Simulation summary

With r2SCAN, we obtain for Ba3Zn3Al (space group Cmcm) a Ba 5p orbital occupancy per atom of 6.0, a normalized first moment of the occupied Ba 5p projected density of states about E_F of -14.21 eV, a Zn 3d orbital occupancy per atom of 10, a normalized first moment of the occupied Zn 3d projected density of states about E_F of -7.34 eV, an Al 3p orbital occupancy per atom of 3.7 and a normalized first moment of the occupied Al 3p projected density of states about E_F of -1.67 eV.
Calculations on LaZrBi3 (space group Pbcm) with r²SCAN+rVV10 yield a La 5d orbital occupancy per atom of 2.1, a La 4f orbital occupancy per atom of 0.2, a normalized first moment of the occupied La 4f projected density of states about E_F of -1.46 eV, a Zr 4d orbital occupancy per atom of 3.1, a normalized first moment of the occupied Zr 4d projected density of states about E_F of -1.81 eV and a Bi 6s orbital occupancy per atom of 1.7.
With r²SCAN+U, we obtain for NaCaCeF6 (space group P3, trigonal) a Ce 5d orbital occupancy per atom of 0.9, a centroid of the occupied Ce 5d PDOS (E_VBM = 0) of -6.38 eV, a Ce 4f orbital occupancy per atom of 1.2, a centroid of the occupied Ce 4f PDOS (E_VBM = 0) of -0.34 eV, a F 2p orbital occupancy per atom of 5.6 and a centroid of the occupied F 2p PDOS (E_VBM = 0) of -5.49 eV.
Calculations on NiAuIn2 (space group P-3m1, trigonal) with r2SCAN yield a Ni 3d orbital occupancy per atom of 8.9, a normalized first moment of the occupied Ni 3d projected density of states about E_F of -1.67 eV, an Au 5d orbital occupancy per atom of 9.6, a normalized first moment of the occupied Au 5d projected density of states about E_F of -5.01 eV, an In 5s orbital occupancy per atom of 1.3 and a normalized first moment of the occupied In 5s projected density of states about E_F of -5.44 eV.
Calculations on CsMnFeCl6 (space group P312) with r²SCAN+U+rVV10 yield a Cs 5p orbital occupancy per atom of 6.0, a centroid of the occupied Cs 5p PDOS (E_VBM = 0) of -6.81 eV, a Mn 3d orbital occupancy per atom of 5.2, a centroid of the occupied Mn 3d PDOS (E_VBM = 0) of -2.64 eV, a Fe 3d orbital occupancy per atom of 5.8 and a centroid of the occupied Fe 3d PDOS (E_VBM = 0) of -6.47 eV.
With r2SCAN, we obtain for YRh3H6 (space group R32, rhombohedral) an Y 4d orbital occupancy per atom of 1.9, a normalized first moment of the occupied Y 4d projected density of states about E_F of -3.87 eV, a Rh 4d orbital occupancy per atom of 8.4, a normalized first moment of the occupied Rh 4d projected density of states about E_F of -2.40 eV, a H 1s orbital occupancy per atom of 1.1 and a normalized first moment of the occupied H 1s projected density of states about E_F of -6.75 eV.
Calculations on CsVBr3 (space group P6_3/mmc, hexagonal) with r²SCAN+U+rVV10 yield a Cs 5p orbital occupancy per atom of 6.0, a centroid of the occupied Cs 5p PDOS (E_VBM = 0) of -7.96 eV, a V 3d orbital occupancy per atom of 3.7, a centroid of the occupied V 3d PDOS (E_VBM = 0) of -0.88 eV, a Br 4p orbital occupancy per atom of 5.6 and a centroid of the occupied Br 4p PDOS (E_VBM = 0) of -2.86 eV.
With r²SCAN+rVV10, we obtain for NaSrInCl6 (space group P-31c, trigonal) an In 5s orbital occupancy per atom of 0.8, a centroid of the occupied In 5s PDOS (E_VBM = 0) of -5.88 eV, an In 5p orbital occupancy per atom of 1.4, a Cl 3p orbital occupancy per atom of 5.6 and a centroid of the occupied Cl 3p PDOS (E_VBM = 0) of -1.19 eV.
Calculations on Ba2In3Ga4Al (space group P-4m2, tetragonal) with r2SCAN yield a Ga 4s orbital occupancy per atom of 1.2, a normalized first moment of the occupied Ga 4s projected density of states about E_F of -6.35 eV, a Ga 4p orbital occupancy per atom of 2.4, a normalized first moment of the occupied Ga 4p projected density of states about E_F of -2.92 eV, an Al 3p orbital occupancy per atom of 2.0 and a normalized first moment of the occupied Al 3p projected density of states about E_F of -3.30 eV.
With r2SCAN, we obtain for Sc2MgC (space group P6_3/mmc, hexagonal) a Sc 3d orbital occupancy per atom of 1.8, a normalized first moment of the occupied Sc 3d projected density of states about E_F of -1.94 eV, a C 2p orbital occupancy per atom of 3.5 and a normalized first moment of the occupied C 2p projected density of states about E_F of -2.31 eV.
Calculations on Na2MgPaS4 (space group P2/m, monoclinic) with r2SCAN yield a Pa 6d orbital occupancy per atom of 2.7, a Pa 5f orbital occupancy per atom of 1.7, a centroid of the occupied Pa 5f PDOS (E_VBM = 0) of -2.40 eV, a S 3p orbital occupancy per atom of 4.9 and a centroid of the occupied S 3p PDOS (E_VBM = 0) of -4.06 eV.
With r2SCAN, we obtain for Nb2S3 (space group C2/m) a Nb 4d orbital occupancy per atom of 4.1, a normalized first moment of the occupied Nb 4d projected density of states about E_F of -3.19 eV, a S 3p orbital occupancy per atom of 4.4 and a normalized first moment of the occupied S 3p projected density of states about E_F of -4.15 eV.
Calculations on Mg3NiIr2In3 (space group P-62m) with r2SCAN yield an In 5p orbital occupancy per atom of 2.6 and a normalized first moment of the occupied In 5p projected density of states about E_F of -3.48 eV.
Calculations on CuAuGa2S4 (space group I-4, tetragonal) with r2SCAN yield a Ga 4p orbital occupancy per atom of 1.7, a S 3p orbital occupancy per atom of 4.7 and a centroid of the occupied S 3p PDOS (E_VBM = 0) of -4.18 eV.
With r2SCAN, we obtain for Hf2VPt9 (space group P4/mmm, tetragonal) a Hf 5d orbital occupancy per atom of 2.9, a normalized first moment of the occupied Hf 5d projected density of states about E_F of -4.11 eV, a V 3d orbital occupancy per atom of 3.7, a normalized first moment of the occupied V 3d projected density of states about E_F of -2.14 eV, a Pt 5d orbital occupancy per atom of 9.0 and a normalized first moment of the occupied Pt 5d projected density of states about E_F of -3.80 eV.
With r2SCAN, we obtain for PbFCl-type LaSeF a La 5d orbital occupancy per atom of 1.4, a centroid of the occupied La 5d PDOS (E_VBM = 0) of -3.36 eV, a La 4f orbital occupancy per atom of 0.2, a centroid of the occupied La 4f PDOS (E_VBM = 0) of -2.14 eV, a Se 4p orbital occupancy per atom of 4.6 and a centroid of the occupied Se 4p PDOS (E_VBM = 0) of -1.46 eV.
Calculations on Y2RuGe (space group Amm2, orthorhombic) with r2SCAN yield a Ge 4p orbital occupancy per atom of 3.1 and a normalized first moment of the occupied Ge 4p projected density of states about E_F of -2.61 eV.
With r2SCAN, we obtain for CrPTe (space group P2_13, cubic) a Te 5p orbital occupancy per atom of 4.2 and a centroid of the occupied Te 5p PDOS (E_VBM = 0) of -3.08 eV.
Calculations on RbKAs2O6 (space group C2/c, monoclinic) with r2SCAN yield an As 4p orbital occupancy per atom of 1.3, a centroid of the occupied As 4p PDOS (E_VBM = 0) of -4.23 eV, an O 2p orbital occupancy per atom of 5.0 and a centroid of the occupied O 2p PDOS (E_VBM = 0) of -1.87 eV.
With r2SCAN, we obtain for Au2Zn2Sn (space group I4/mmm, tetragonal) a Sn 5p orbital occupancy per atom of 2.8 and a normalized first moment of the occupied Sn 5p projected density of states about E_F of -3.42 eV.
Calculations on Ba2Pd4SbAs3 (space group P-4m2, tetragonal) with r2SCAN yield a Sb 5p orbital occupancy per atom of 3.5, a normalized first moment of the occupied Sb 5p projected density of states about E_F of -3.33 eV, an As 4s orbital occupancy per atom of 1.7, a normalized first moment of the occupied As 4s projected density of states about E_F of -11.02 eV, an As 4p orbital occupancy per atom of 3.9 and a normalized first moment of the occupied As 4p projected density of states about E_F of -3.21 eV.
With r2SCAN, we obtain for YRuAl (space group Pnma, orthorhombic) an Y 4d orbital occupancy per atom of 2.0, a normalized first moment of the occupied Y 4d projected density of states about E_F of -2.34 eV, a Ru 4d orbital occupancy per atom of 7.7, a normalized first moment of the occupied Ru 4d projected density of states about E_F of -1.95 eV, an Al 3p orbital occupancy per atom of 2.0 and a normalized first moment of the occupied Al 3p projected density of states about E_F of -2.95 eV.
With r2SCAN, we obtain for BaNi4Ga2 (space group P4_2/mnm, tetragonal) a Ba 5p orbital occupancy per atom of 5.9, a normalized first moment of the occupied Ba 5p projected density of states about E_F of -13.35 eV, a Ni 3d orbital occupancy per atom of 8.9, a normalized first moment of the occupied Ni 3d projected density of states about E_F of -1.83 eV, a Ga 4s orbital occupancy per atom of 1.5 and a normalized first moment of the occupied Ga 4s projected density of states about E_F of -6.56 eV.
With r²SCAN+rVV10, we obtain for Sr2AgAuBi2 (space group P3m1, trigonal) an Ag 4d orbital occupancy per atom of 9.9, a normalized first moment of the occupied Ag 4d projected density of states about E_F of -5.38 eV, an Au 5d orbital occupancy per atom of 9.8, a normalized first moment of the occupied Au 5d projected density of states about E_F of -5.02 eV, a Bi 6s orbital occupancy per atom of 1.8 and a normalized first moment of the occupied Bi 6s projected density of states about E_F of -11.51 eV.
With r²SCAN+rVV10, we obtain for C9H6CoN8O2 (space group C2, monoclinic) a N 2p orbital occupancy per atom of 3.2, a centroid of the occupied N 2p PDOS (E_VBM = 0) of -4.84 eV, a H 1s orbital occupancy per atom of 0.6 and a centroid of the occupied H 1s PDOS (E_VBM = 0) of -6.44 eV.
Calculations on Fe3NiIr4 (space group I4/mmm) with r2SCAN yield a Fe 3d orbital occupancy per atom of 6.5, a normalized first moment of the occupied Fe 3d projected density of states about E_F of -3.73 eV, a Ni 3d orbital occupancy per atom of 8.7, a normalized first moment of the occupied Ni 3d projected density of states about E_F of -2.38 eV, an Ir 5d orbital occupancy per atom of 8.1 and a normalized first moment of the occupied Ir 5d projected density of states about E_F of -3.36 eV.
Calculations on CHCuN7 (space group P2_12_12_1, orthorhombic) with r²SCAN+rVV10 yield a H 1s orbital occupancy per atom of 0.7 and a centroid of the occupied H 1s PDOS (E_VBM = 0) of -7.71 eV.
Calculations on KCeF5 (space group Immm, orthorhombic) with r2SCAN yield a F 2p orbital occupancy per atom of 5.5 and a centroid of the occupied F 2p PDOS (E_VBM = 0) of -1.03 eV.
Calculations on Sb3Se2 (space group R-3m, rhombohedral) with r²SCAN+rVV10 yield a Sb 5s orbital occupancy per atom of 1.8, a normalized first moment of the occupied Sb 5s projected density of states about E_F of -8.73 eV, a Sb 5p orbital occupancy per atom of 2.9, a normalized first moment of the occupied Sb 5p projected density of states about E_F of -3.27 eV, a Se 4p orbital occupancy per atom of 4.5 and a normalized first moment of the occupied Se 4p projected density of states about E_F of -2.79 eV.
With r²SCAN+U+rVV10, we obtain for K2AgMnBr6 (space group P2_1/c, monoclinic) a K 3p orbital occupancy per atom of 6.0, a normalized first moment of the occupied K 3p projected density of states about E_F of -12.54 eV, an Ag 4d orbital occupancy per atom of 9.7, a normalized first moment of the occupied Ag 4d projected density of states about E_F of -3.14 eV, a Mn 3d orbital occupancy per atom of 5.2 and a normalized first moment of the occupied Mn 3d projected density of states about E_F of -3.87 eV.
Calculations on La2YPdPt2Sn3 (space group Amm2) with r2SCAN yield a Pd 4d orbital occupancy per atom of 9.2, a normalized first moment of the occupied Pd 4d projected density of states about E_F of -3.77 eV, a Pt 5d orbital occupancy per atom of 9.0, a normalized first moment of the occupied Pt 5d projected density of states about E_F of -3.55 eV, a Sn 5s orbital occupancy per atom of 1.4 and a normalized first moment of the occupied Sn 5s projected density of states about E_F of -7.75 eV.
Calculations on CdBeSe2 (space group P-4m2, tetragonal) with r2SCAN yield a Cd 4d orbital occupancy per atom of 10, a centroid of the occupied Cd 4d PDOS (E_VBM = 0) of -8.14 eV, a Se 4p orbital occupancy per atom of 4.8 and a centroid of the occupied Se 4p PDOS (E_VBM = 0) of -2.56 eV.